[SevenNet-l3i5 (machine-learned potential)] tetragonal Sc2PdCu2 (space group #139): lowest optical phonon at the zone centre (negative if imaginary) = 71.58 cm⁻¹
[r²SCAN] Sr2BaAl (space group P4mm): lowest optical phonon at the zone centre (negative if imaginary) = 49.65 cm⁻¹
[r²SCAN] orthorhombic HfScSi (space group #46): lowest optical phonon at the zone centre (negative if imaginary) = 99.27 cm⁻¹
[PBEsol] NaFeO3 (space group R-3): lowest optical phonon at the zone centre (negative if imaginary) = 183.0 cm⁻¹
[PBEsol] Cd4Al (space group Immm): lowest optical phonon at the zone centre (negative if imaginary) = 45.88 cm⁻¹
[HSE06] VPt3 (space group Pm-3m), -3% uniaxial strain along [001]: lowest optical phonon at the zone centre (negative if imaginary) = 116.2 cm⁻¹
[optPBE-vdW] orthorhombic In6PSb5 (space group #21): lowest optical phonon at the zone centre (negative if imaginary) = 33.29 cm⁻¹
[PET-OMAD-S (machine-learned potential)] rhombohedral Ir4As4TeSe3 (space group #146): lowest optical phonon at the zone centre (negative if imaginary) = 103.9 cm⁻¹
[MACE-MPA-0 (machine-learned potential)] triclinic AgZn3InSe5 (space group #1): lowest optical phonon at the zone centre (negative if imaginary) = 36.50 cm⁻¹
[SevenNet-l3i5+D3(BJ) (machine-learned potential)] GaAsSiSe (space group P3m1): lowest optical phonon at the zone centre (negative if imaginary) = 54.64 cm⁻¹
[PET-MAD-S 1.6 (machine-learned potential)] Y2ScPt6Pd3 (space group C2/m): lowest optical phonon at the zone centre (negative if imaginary) = 66.37 cm⁻¹
[PBEsol] orthorhombic Ti3VCN3 (space group #25): lowest optical phonon at the zone centre (negative if imaginary) = 162.5 cm⁻¹, electron-phonon coupling constant λ = 0.789, electrons' mean free path at 300 K = 2.780 nm
[r²SCAN+D3(BJ)] rhombohedral CaAl2SnO6 (space group #146): lowest optical phonon at the zone centre (negative if imaginary) = 186.1 cm⁻¹, mean electronic relative permittivity = 3.632, long-wavelength refractive index (mean over directions) = 1.906, birefringence (extraordinary less ordinary index) = -0.067
[LDA] tetragonal LiCuAl2Te4 (space group #82): lowest optical phonon at the zone centre (negative if imaginary) = 53.01 cm⁻¹, mean electronic relative permittivity = 8.202, long-wavelength refractive index (mean over directions) = 2.864, birefringence (extraordinary less ordinary index) = -0.002
[r²SCAN+D3(BJ)] monoclinic BaSr4N2O2 (space group #12): lowest optical phonon at the zone centre (negative if imaginary) = 45.25 cm⁻¹
[rev-vdW-DF2] monoclinic AlB2N3 (space group #8): lowest optical phonon at the zone centre (negative if imaginary) = 153.1 cm⁻¹, mean lattice thermal conductivity at 300 K = 165.8 W/(m K), mean lattice thermal conductivity at 300 K with a single isotope of each element = 173.0 W/(m K)
[HSE06] monoclinic K6Cu2IBr3 (space group #5), cell parameters taken from K6Au2IBr3: lowest optical phonon at the zone centre (negative if imaginary) = 44.24 cm⁻¹
[HSE03] tetragonal Cu2IrGa (space group #123): lowest optical phonon at the zone centre (negative if imaginary) = 138.5 cm⁻¹
[PET-OMAD-S (machine-learned potential)] MgO (space group R3m): lowest optical phonon at the zone centre (negative if imaginary) = 114.6 cm⁻¹
[PBEsol] hexagonal Ca2PdAgP2 (space group #187): lowest optical phonon at the zone centre (negative if imaginary) = 75.24 cm⁻¹, resistivity from phonons at 300 K (in the basal plane) = 11.48 μΩ cm, electron-phonon coupling constant λ = 0.254, electrons' mean free path at 300 K = 13.55 nm
[SOGGA] orthorhombic Ta4CuAu2 (space group #65): lowest optical phonon at the zone centre (negative if imaginary) = 61.44 cm⁻¹
[N12] L10 AuCu (space group #123), -2.4% [001] uniaxial strain: lowest optical phonon at the zone centre (negative if imaginary) = 163.4 cm⁻¹
[PBEsol+D3(BJ)-ATM] cubic ZnRh2In (space group #225): lowest optical phonon at the zone centre (negative if imaginary) = 181.0 cm⁻¹
[HSE06] orthorhombic TiGaSi (space group #63), under 12 GPa: lowest optical phonon at the zone centre (negative if imaginary) = 129.3 cm⁻¹